monoclinic Ba2Ca3Bi4 in P21/c | HSE06 + SOC | lowest principal conductivity over scattering time at room temperature without doping 0.0035 ×10¹⁸ per Ω m s | lowest principal conductivity over scattering time at 600 K without doping 0.17 ×10¹⁸ per Ω m s | lowest principal conductivity over scattering time at 900 K without doping 0.72 ×10¹⁸ per Ω m s
triclinic Nb2S9 in P-1 | r2SCAN + SOC (remark: The undoped crystal's own electrons and holes change the coefficient by 10 μV/K or more up to 10¹⁸ per cm³ at 900 K, and the second set's often at heavier doping and lower temperature too. Those values hang on the gap, and on giving electrons and holes the same relaxation time. r2SCAN usually makes a gap too narrow. HSE06 gives these bands a gap of 2.04 eV) | electrical conductivity per relaxation time σ/τ of the undoped material at 600 K 1.6e-05 ×10¹⁸ per Ω m s | electrical conductivity per relaxation time σ/τ of the undoped material at 900 K 0.0016 ×10¹⁸ per Ω m s
Cd3O2S in Cc | HSE06 + SOC | electrical conductivity per relaxation time σ/τ of the undoped material at 600 K 8.5e-05 ×10¹⁸ per Ω m s | electrical conductivity per relaxation time σ/τ of the undoped material at 900 K 0.0069 ×10¹⁸ per Ω m s
orthorhombic Ag2GeTeS2 in Imm2 | r2SCAN + SOC (remark: The undoped crystal's own electrons and holes change the coefficient by 10 μV/K or more up to 10¹⁸ per cm³ at 600 K and up to 10¹⁹ at 900 K, and the second set's often at heavier doping and lower temperature too. Those values, of which some even have their sign reversed, hang on the gap, and on giving electrons and holes the same relaxation time. r2SCAN usually makes a gap too narrow. HSE06 gives these bands a gap of 0.97 eV) | intrinsic a-axis conductivity per unit relaxation time (σa/τ) at room temperature 0.00077 ×10¹⁸ per Ω m s | intrinsic a-axis conductivity per unit relaxation time (σa/τ) at T = 600 K 0.14 ×10¹⁸ per Ω m s | intrinsic a-axis conductivity per unit relaxation time (σa/τ) at T = 900 K 1.2 ×10¹⁸ per Ω m s | intrinsic b-axis conductivity per unit relaxation time (σb/τ) at room temperature 0.00015 ×10¹⁸ per Ω m s | intrinsic b-axis conductivity per unit relaxation time (σb/τ) at T = 600 K 0.021 ×10¹⁸ per Ω m s | intrinsic b-axis conductivity per unit relaxation time (σb/τ) at T = 900 K 0.13 ×10¹⁸ per Ω m s
monoclinic Zr3Sn2S8 in C2/m | r2SCAN + SOC (remark: The undoped crystal's own electrons and holes change the coefficient by 10 μV/K or more up to 10¹⁸ per cm³ at 600 K and up to 10¹⁹ at 900 K, and the second set's often at heavier doping and lower temperature too. Those values hang on the gap, and on giving electrons and holes the same relaxation time. r2SCAN usually makes a gap too narrow. HSE06 gives these bands a gap of 1.03 eV) | largest principal value of the undoped σ/τ tensor at 600 K 0.013 ×10¹⁸ per Ω m s | largest principal value of the undoped σ/τ tensor at 900 K 0.20 ×10¹⁸ per Ω m s | undoped electrical conductivity normalised by relaxation time τ (second principal axis, 600 K) 0.010 ×10¹⁸ per Ω m s | undoped electrical conductivity normalised by relaxation time τ (second principal axis, 900 K) 0.17 ×10¹⁸ per Ω m s | lowest principal conductivity over scattering time at 600 K without doping 0.0078 ×10¹⁸ per Ω m s | lowest principal conductivity over scattering time at 900 K without doping 0.12 ×10¹⁸ per Ω m s
Tl3SbS4 in P-1 | r2SCAN + SOC | largest principal value of the undoped σ/τ tensor at 900 K 0.0010 ×10¹⁸ per Ω m s | undoped electrical conductivity normalised by relaxation time τ (second principal axis, 900 K) 0.00078 ×10¹⁸ per Ω m s | lowest principal conductivity over scattering time at 900 K without doping 0.00071 ×10¹⁸ per Ω m s
orthorhombic RuSbP in Pmn21 | r2SCAN + SOC (remark: The undoped crystal's own electrons and holes change the coefficient by 10 μV/K or more up to 10¹⁸ per cm³ at 300 K, up to 10²⁰ at 600 K and up to 10²⁰ at 900 K, and the second set's often at heavier doping and lower temperature too. Those values hang on the gap, and on giving electrons and holes the same relaxation time. r2SCAN usually makes a gap too narrow. HSE06 gives these bands a gap of 0.61 eV) | electrical conductivity per relaxation time σ/τ of the undoped material at room temperature 0.030 ×10¹⁸ per Ω m s | electrical conductivity per relaxation time σ/τ of the undoped material at 600 K 0.78 ×10¹⁸ per Ω m s | electrical conductivity per relaxation time σ/τ of the undoped material at 900 K 3.1 ×10¹⁸ per Ω m s
rocksalt indium mononitride in Fm-3m | HSE06 + SOC | electrical conductivity per relaxation time σ/τ of the undoped material at 600 K 0.0019 ×10¹⁸ per Ω m s | electrical conductivity per relaxation time σ/τ of the undoped material at 900 K 0.069 ×10¹⁸ per Ω m s